r2SCAN meta-GGA run on cubic Ti3Pt intermetallic (space group Pm-3n) finished: density = 8.82 g/cm³, energy above competing phases = -117 meV/atom, cohesive energy = 5.63 eV/atom, states at Fermi level = 0.71 per eV per atom
r2SCAN meta-GGA run on tetragonal lanthanum nickel tin germanide LaNi2SnGe (space group P4/nmm) finished: density = 8.01 g/cm³
r2SCAN meta-GGA run on ReAlGe (space group P4/nmm) finished: density = 11.05 g/cm³, energy above competing phases = 33 meV/atom, cohesive energy = 5.18 eV/atom
r2SCAN meta-GGA run on amorphous Ni-Al-Nb-Ta alloy (25 at.% Al, 9 at.% Nb and 5 at.% Ta, balance Ni) (remark: a learned potential made the glass) finished: density = 8.020 g/cm³, formation energy = -0.319 eV/atom
r2SCAN meta-GGA run on tetragonal TbCuOS (space group P4/nmm) finished: density = 7.39 g/cm³, energy above competing phases = 26 meV/atom
r2SCAN+rVV10 run on amorphous hafnium scandium lanthanum oxide (Hf0.49Sc0.35La0.16O1.745) (remark: a learned potential made the glass) finished: density = 7.13 g/cm³
r2SCAN meta-GGA run on cubic lutetium carbide Lu4C3 (space group I-43d) finished: density = 11.16 g/cm³, energy above competing phases = -8 meV/atom, cohesive energy = 6.24 eV/atom
r2SCAN meta-GGA run on SrCaPd4Al2 (space group Pmm2), 1 + 1 superlattice finished: density = 5.938 g/cm³, mean distance to the nearest neighbour = 2.696 Å, lattice constant a = 4.263 Å, lattice constant b = 6.873 Å, lattice constant c = 5.797 Å, mean distance from Sr to its 14 nearest neighbours = 3.398 Å
r2SCAN meta-GGA run on orthorhombic Y2RuZn2 intermetallic (space group Immm) (remark: elastically unstable) finished: density = 6.75 g/cm³
DFT (PBEsol) run on B2 AlFe finished: density = 5.967 g/cm³, mean distance to the nearest neighbour = 2.465 Å, lattice constant a = 2.846 Å, mean distance from the Al site to its 12 nearest neighbours = 2.592 Å; vs experiment: density = 5.56 g/cm³, a = 2.909 Å (CsCl type)
r2SCAN meta-GGA run on orthorhombic scandium hafnium nitride Sc3HfN4 (space group Cmmm) finished: density = 6.73 g/cm³, energy above competing phases = -4 meV/atom, cohesive energy = 6.88 eV/atom, states at Fermi level = 0.15 per eV per atom
r2SCAN meta-GGA run on monoclinic Zn4Ga2MgAl intermetallic (space group C2/m), 2/2 superlattice finished: density = 5.852 g/cm³
r2SCAN+rVV10 run on 41.8La2O3·58.2HfO2 glass (remark: a learned potential made the glass) finished: density = 7.40 g/cm³
r2SCAN meta-GGA run on rock-salt manganous sulfide finished: density = 4.19 g/cm³, energy above competing phases = 45 meV/atom, cohesive energy = 4.17 eV/atom; vs experiment: density = 3990 kg/m³ (298 K), cohesive energy = 185 kcal/mol (six-coordinate structure)
r2SCAN meta-GGA run on orthorhombic Sc2PdGa3 intermetallic (space group Fmmm) finished: density = 6.42 g/cm³
a learned potential run on a-Se-Sb-Ge-Si (16 at.% Sb, 8 at.% Ge and 5 at.% Si, balance Se) finished: density = 4.424 g/cm³, number density = 32.190 atoms/nm³
r2SCAN+rVV10 run on orthorhombic silver ruthenium sulfide AgRuS3 (space group Pca21) finished: density = 6.26 g/cm³, energy above competing phases = 104 meV/atom, cohesive energy = 4.20 eV/atom, states at Fermi level = 0.02 per eV per atom
r2SCAN meta-GGA run on monoclinic strontium rhodium hafnium oxide Sr2RhHfO6 (space group P21/c) finished: density = 7.16 g/cm³, energy above competing phases = 0 meV/atom, cohesive energy = 6.00 eV/atom, states at Fermi level = 0.39 per eV per atom
r2SCAN+U run on scheelite-type barium tungsten oxide finished: density = 6.33 g/cm³, energy above competing phases = -86 meV/atom; vs experiment: density = 6.4 g/cm³ (tetragonal)
r2SCAN meta-GGA run on orthorhombic vanadium iron germanide V2FeGe (space group Ama2) finished: density = 7.52 g/cm³, energy above competing phases = 70 meV/atom, cohesive energy = 4.72 eV/atom, states at Fermi level = 0.58 per eV per atom
r2SCAN meta-GGA run on orthorhombic scandium titanium nitride ScTi3N5 (space group Cmcm) finished: density = 4.70 g/cm³, energy above competing phases = 32 meV/atom, cohesive energy = 6.45 eV/atom, states at Fermi level = 0.01 per eV per atom
HSE06+D3 run on monoclinic TeAsI (space group Cm), Pm-type order, 50% pairs of dissimilar atoms finished: density = 5.747 g/cm³, mean distance to the nearest neighbour = 2.857 Å
DFT (PBEsol) run on Si4Se5O (space group C2/m) finished: density = 4.586 g/cm³, mean distance to the nearest neighbour = 2.368 Å, lattice constant a = 16.96 Å, lattice constant b = 3.386 Å, lattice constant c = 6.762 Å, β of the conventional cell = 102.6 °
r2SCAN meta-GGA run on trigonal yttrium manganese scandium oxide YMn2ScO6 (space group P31m) finished: density = 4.86 g/cm³, energy above competing phases = 6 meV/atom, cohesive energy = 6.17 eV/atom